Br2ClSrTl [Cmcm] by r2SCAN+rVV10 shifted to the HSE06 gap -> onset of direct absorption at 1 per μm 4.98 eV, computed onset above band gap 0.41 eV, onset of direct absorption at 10 per μm 5.44 eV, direct absorption at 589 nm 0.00 per μm, efficiency of an ideal solar cell 0.5 μm thick by direct absorption 0.0 %
Ca4O6Pt [R-3c] by r2SCAN shifted to the HSE06 gap -> onset of direct absorption at 1 per μm 4.38 eV, computed onset above band gap 0.18 eV, onset of direct absorption at 10 per μm 4.66 eV, direct absorption at 589 nm 0.00 per μm, efficiency of an ideal solar cell 0.5 μm thick by direct absorption 0.0 %
K3O4U [P2/c] by r2SCAN+U shifted to the HSE06 gap -> onset of direct absorption at 1 per μm 4.80 eV, computed onset above band gap 1.09 eV, onset of direct absorption at 10 per μm 5.39 eV, direct absorption at 589 nm 0.00 per μm, efficiency of an ideal solar cell 0.5 μm thick by direct absorption 0.0 %
O12PoSc6 [R-3] by r2SCAN shifted to the HSE06 gap -> onset of direct absorption at 1 per μm 3.40 eV, computed onset above band gap 0.01 eV, onset of direct absorption at 10 per μm 3.73 eV, direct absorption at 589 nm 0.00 per μm, efficiency of an ideal solar cell 0.5 μm thick by direct absorption 1.7 %
Ba2C6MgN6O6 [R-3] by r2SCAN shifted to the HSE06 gap -> onset of direct absorption at 1 per μm 5.76 eV, computed onset above band gap 0.06 eV, onset of direct absorption at 10 per μm 5.86 eV, direct absorption at 589 nm 0.00 per μm, efficiency of an ideal solar cell 0.5 μm thick by direct absorption 0.0 %
Sr3Al3Ge2SbO14 [P321] by r2SCAN shifted to the HSE06 gap -> onset of direct absorption at 1 per μm 5.74 eV, computed onset above band gap 0.27 eV, onset of direct absorption at 10 per μm 6.49 eV, direct absorption at 589 nm 0.00 per μm, efficiency of an ideal solar cell 0.5 μm thick by direct absorption 0.0 %
Sn(SeO3)2 [R3] by r2SCAN+rVV10 shifted to the HSE06 gap -> onset of direct absorption at 1 per μm 4.70 eV, computed onset above band gap 0.10 eV, onset of direct absorption at 10 per μm 4.73 eV, direct absorption at 589 nm 0.00 per μm, efficiency of an ideal solar cell 0.5 μm thick by direct absorption 0.0 %
C14H26N2O12Zn [P-1] by r2SCAN+rVV10 shifted to the HSE06 gap -> onset of direct absorption at 1 per μm 4.56 eV, computed onset above band gap 0.34 eV, onset of direct absorption at 10 per μm 4.87 eV, direct absorption at 589 nm 0.00 per μm, efficiency of an ideal solar cell 0.5 μm thick by direct absorption 0.0 %
Mn2P2S7 [C2] by r2SCAN shifted to the HSE06 gap -> onset of direct absorption at 1 per μm 3.24 eV, computed onset above band gap 0.29 eV, onset of direct absorption at 10 per μm 3.75 eV, direct absorption at 589 nm 0.00 per μm, efficiency of an ideal solar cell 0.5 μm thick by direct absorption 2.2 %
GeLiO5V [P21/m] by r2SCAN shifted to the HSE06 gap -> onset of direct absorption at 1 per μm 4.17 eV, computed onset above band gap 0.31 eV, onset of direct absorption at 10 per μm 4.24 eV, direct absorption at 589 nm 0.00 per μm, efficiency of an ideal solar cell 0.5 μm thick by direct absorption 0.0 %
FrSbO3 [R-3] by r2SCAN+rVV10 shifted to the HSE06 gap -> onset of direct absorption at 1 per μm 4.66 eV, computed onset above band gap 0.48 eV, onset of direct absorption at 10 per μm 5.30 eV, direct absorption at 589 nm 0.00 per μm, efficiency of an ideal solar cell 0.5 μm thick by direct absorption 0.0 %
scandium orthoaluminate perovskite [Pnma] by r2SCAN shifted to the HSE06 gap -> onset of direct absorption at 1 per μm 6.90 eV, computed onset above band gap 0.33 eV, onset of direct absorption at 10 per μm 7.09 eV, direct absorption at 589 nm 0.00 per μm, efficiency of an ideal solar cell 0.5 μm thick by direct absorption 0.0 %
nickel(II) pyrovanadate (Ni2V2O7) [C2/m] by r2SCAN+U shifted to the HSE06 gap -> onset of direct absorption at 1 per μm 3.35 eV, computed onset above band gap 0.12 eV, onset of direct absorption at 10 per μm 3.39 eV, direct absorption at 589 nm 0.00 per μm, efficiency of an ideal solar cell 0.5 μm thick by direct absorption 1.9 %
CaHO12P3V2 [P21/c] by r2SCAN+U shifted to the HSE06 gap -> onset of direct absorption at 1 per μm 2.93 eV, computed onset above band gap 0.06 eV, direct absorption at 589 nm 0.00 per μm, efficiency of an ideal solar cell 0.5 μm thick by direct absorption 2.9 %
Mn3O8Pd [R-3m] by r2SCAN+U+rVV10 shifted to the HSE06 gap -> onset of direct absorption at 1 per μm 3.27 eV, computed onset above band gap 0.24 eV, onset of direct absorption at 10 per μm 3.72 eV, direct absorption at 589 nm 0.00 per μm, efficiency of an ideal solar cell 0.5 μm thick by direct absorption 2.5 %
Ba2Se4Si [Pnma] by r2SCAN+rVV10 shifted to the HSE06 gap -> onset of direct absorption at 1 per μm 3.34 eV, computed onset above band gap 0.25 eV, onset of direct absorption at 10 per μm 3.96 eV, direct absorption at 589 nm 0.00 per μm, efficiency of an ideal solar cell 0.5 μm thick by direct absorption 2.3 %
Rb2S4SmTm [P2/m] by r2SCAN+rVV10 shifted to the HSE06 gap (remark: 4f levels left out) -> onset of direct absorption at 1 per μm 3.69 eV, computed onset above band gap 0.54 eV, onset of direct absorption at 10 per μm 3.85 eV, direct absorption at 589 nm 0.00 per μm, efficiency of an ideal solar cell 0.5 μm thick by direct absorption 0.8 %
chromium antimonate (CrSbO4) [I41md] by r2SCAN+U shifted to the HSE06 gap -> onset of direct absorption at 1 per μm 4.13 eV, computed onset above band gap 1.37 eV, onset of direct absorption at 10 per μm 5.28 eV, direct absorption at 589 nm 0.00 per μm, efficiency of an ideal solar cell 0.5 μm thick by direct absorption 0.3 %
Sr(BrO3)2·H2O [C2/c] by r2SCAN shifted to the HSE06 gap -> onset of direct absorption at 1 per μm 6.02 eV, computed onset above band gap 0.08 eV, onset of direct absorption at 10 per μm 6.16 eV, direct absorption at 589 nm 0.00 per μm, efficiency of an ideal solar cell 0.5 μm thick by direct absorption 0.0 %
C5H11NO [P21/c] by r2SCAN+rVV10 shifted to the HSE06 gap -> onset of direct absorption at 1 per μm 6.85 eV, computed onset above band gap 0.03 eV, onset of direct absorption at 10 per μm 7.15 eV, direct absorption at 589 nm 0.00 per μm, efficiency of an ideal solar cell 0.5 μm thick by direct absorption 0.0 %
F10K5Li2Pr [Pnma] by r2SCAN shifted to the HSE06 gap (remark: 4f levels left out) -> onset of direct absorption at 1 per μm 8.94 eV, computed onset above band gap 0.13 eV, onset of direct absorption at 10 per μm 9.67 eV, direct absorption at 589 nm 0.00 per μm, efficiency of an ideal solar cell 0.5 μm thick by direct absorption 0.0 %
NaPrTiO4 [P4/nmm] by r2SCAN shifted to the HSE06 gap (remark: 4f levels left out) -> onset of direct absorption at 1 per μm 4.54 eV, computed onset above band gap 0.27 eV, onset of direct absorption at 10 per μm 5.66 eV, direct absorption at 589 nm 0.00 per μm, efficiency of an ideal solar cell 0.5 μm thick by direct absorption 0.0 %
ClPS5 [P1] by r2SCAN+rVV10 shifted to the HSE06 gap -> onset of direct absorption at 1 per μm 3.51 eV, computed onset above band gap 0.19 eV, onset of direct absorption at 10 per μm 3.87 eV, direct absorption at 589 nm 0.00 per μm, efficiency of an ideal solar cell 0.5 μm thick by direct absorption 1.1 %
AgS2Sc [P3m1] by r2SCAN shifted to the HSE06 gap -> onset of direct absorption at 1 per μm 3.15 eV, computed onset above band gap 0.58 eV, onset of direct absorption at 10 per μm 3.22 eV, direct absorption at 589 nm 0.00 per μm, efficiency of an ideal solar cell 0.5 μm thick by direct absorption 2.5 %